Compound	Theory	Remark	Result	experiment
orthorhombic Cu2SnTe3(101)/orthorhombic Ca3SiO(110) interface	r2SCAN+rVV10	this method failed a lab check: work of separation	work of separation per unit area 1.44 J/m^2	-
rhombohedral Th3N4(0001)/tetragonal BaCu2O2(112) interface	r2SCAN+rVV10	-	work of separation per unit area 1.57 J/m^2; shortest interatomic distance across the interface 1.86 Å; interfacial dipole shift 0.01 eV	-
hexagonal YbSi2(11-21)/rhombohedral Ba3V2O8(01-15) interface	r2SCAN+rVV10	this method failed a lab check: work of separation	work of separation per unit area 1.06 J/m^2	-
rhombohedral B6O(10-11)/rhombohedral Cr2O3(10-11) interface, lattice match 2	r2SCAN+rVV10	-	work of separation per unit area 3.49 J/m^2; shortest interatomic distance across the interface 1.45 Å; interfacial dipole shift 1.55 eV	-
cubic Cu2O(110)/cubic CaSe(100) interface	r2SCAN+rVV10	-	work of separation per unit area 1.19 J/m^2; shortest interatomic distance across the interface 2.26 Å; interfacial dipole shift 0.45 eV	-
diamond-structured C(111) covered by Rh(111)	r2SCAN+rVV10	this method failed its lab check	interface separation energy 2.71 J/m^2; work of adhesion (lesser of the work of separation and twice the metal surface energy) 2.71 J/m^2; contact angle 89 °	Rh on C (graphite): work of adhesion 3.185 J/m² (2273 K, liquid metal, carbon-free melt, non-equilibrium contact)
IrO2(100) covered by Cu3Au(111)	r2SCAN+rVV10	-	interface separation energy 2.36 J/m^2; work of adhesion (lesser of the work of separation and twice the metal surface energy) 2.36 J/m^2; contact angle 63 °; interfacial distance 1.59 Å	-
R-3 CrI3(0001) on P63mc CdS(10-10)	r2SCAN+rVV10	-	work of separation per unit area 0.27 J/m^2; shortest interatomic distance across the interface 3.46 Å; interfacial dipole shift -0.55 eV	-
cubic Ta(110)/rhombohedral La2GeI2(0001) interface	r2SCAN+rVV10	this method failed a lab check: work of separation	work of separation per unit area 0.478 J/m^2	-
cubic RbI(110)/TiO2(110) [P4_2/mnm] interface, lattice match 2	r2SCAN+rVV10	-	work of separation per unit area 0.379 J/m^2; shortest interatomic distance across the interface 2.73 Å; interfacial dipole shift -1.06 eV	-
cubic PdGa(110)/tetragonal MnAl(001) interface	r2SCAN+rVV10	-	work of separation per unit area 3.09 J/m^2; shortest interatomic distance across the interface 2.46 Å; contact potential difference 0.77 eV	-
tetragonal BiOI(001)/trigonal La2O3(0001) interface	r2SCAN+rVV10	-	work of separation per unit area 0.276 J/m^2; shortest interatomic distance across the interface 3.30 Å; interfacial dipole shift -0.0563 eV	-
I4/m Ti5Se4(110) on Pnma BaCu2Se2(100)	r2SCAN+rVV10	this method failed a lab check: work of separation	work of separation per unit area 1.16 J/m^2	-
orthorhombic BaPd(010)/cubic Pd(111) interface	r2SCAN+rVV10	-	work of separation per unit area 2.13 J/m^2; shortest interatomic distance across the interface 2.66 Å; contact potential difference -3.20 eV	-
cubic Na(110)/orthorhombic Ru2Si(010) interface	r2SCAN+rVV10	-	work of separation per unit area 1.38 J/m^2; shortest interatomic distance across the interface 2.77 Å; contact potential difference -2.02 eV	-
cubic NiSi2(110)/tetragonal Ba2HfS4(001) interface	r2SCAN+rVV10	this method failed a lab check: work of separation	work of separation per unit area 0.581 J/m^2	-
cubic Al(100)/cubic AlP(100) interface, lattice match 2	r2SCAN+rVV10	this method failed a lab check: work of separation	work of separation per unit area 1.49 J/m^2	-
cubic YSb(100)/rhombohedral NiBr2(0001) interface	r2SCAN+rVV10	this method failed a lab check: work of separation	work of separation per unit area 0.29 J/m^2	-
tetragonal BaHCl(101)/tetragonal BaCu2O2(112) interface	r2SCAN+rVV10	-	work of separation per unit area 0.896 J/m^2; shortest interatomic distance across the interface 1.77 Å; interfacial dipole shift -0.226 eV	-
Ibam Ba2ZnAs2(010) on Fm-3m NaCl(110)	r2SCAN+rVV10	-	work of separation per unit area 0.464 J/m^2; shortest interatomic distance across the interface 2.86 Å; interfacial dipole shift -0.569 eV	-
Au(001) on Sr-ended SrZrO3(101) (orthorhombic perovskite structure)	r2SCAN+rVV10	this method failed a lab check: a work of adhesion's change between two substrates	interface separation energy 0.91 J/m^2; work of adhesion (lesser of the work of separation and twice the metal surface energy) 0.91 J/m^2; contact angle 110 °	-
Fm-3m LaH2(111) on C2/m Al2O3(100)	r2SCAN+rVV10	this method failed a lab check: work of separation	work of separation per unit area 0.702 J/m^2	-
cubic TbZn(110)/tetragonal ZnSnAs2(110) interface	r2SCAN+rVV10	this method failed a lab check: work of separation	work of separation per unit area 2.16 J/m^2	-
tetragonal PtS(101)/tetragonal Ca4P2O(001) interface	r2SCAN+rVV10	-	work of separation per unit area 1.17 J/m^2; shortest interatomic distance across the interface 2.23 Å; interfacial dipole shift 2.34 eV	-
cubic MgPd(110)/hexagonal BN(0001) interface	r2SCAN+rVV10	this method failed a lab check: work of separation	work of separation per unit area 0.369 J/m^2	-
cubic NbN(100)/orthorhombic TiSi(210) interface	r2SCAN+rVV10	-	work of separation per unit area 1.86 J/m^2; shortest interatomic distance across the interface 1.91 Å; contact potential difference -1.28 eV	-
Ti-terminated Ti5Si3(10−11) covered by Nb(110)	r2SCAN+rVV10	-	interface separation energy 4.02 J/m^2; work of adhesion (lesser of the work of separation and twice the metal surface energy) 4.02 J/m^2; contact angle 52 °; interfacial distance 1.81 Å	-
Pnma SrZrO3(010) on C2/m Ga2O3(100)	r2SCAN+rVV10	-	work of separation per unit area 1.96 J/m^2; shortest interatomic distance across the interface 1.99 Å; interfacial dipole shift -1.45 eV	-
Pmn21 WTe2(001) on P4/nmm SrHCl(001)	r2SCAN+rVV10	this method failed a lab check: work of separation	work of separation per unit area 0.208 J/m^2	-
cubic BAs(111)B/rhombohedral RbLuS2(0001) interface	r2SCAN+rVV10	-	work of separation per unit area 0.477 J/m^2; shortest interatomic distance across the interface 3.49 Å	-
P63/mmc NbSe2(0001) on Fm-3m HfO2(111)	r2SCAN+rVV10	this method failed a lab check: work of separation	work of separation per unit area 0.508 J/m^2	-
cubic InSb(110)/tetragonal ZnSnP2(110) interface	r2SCAN+rVV10	-	work of separation per unit area 0.83 J/m^2; shortest interatomic distance across the interface 2.54 Å; interfacial dipole shift -0.62 eV	-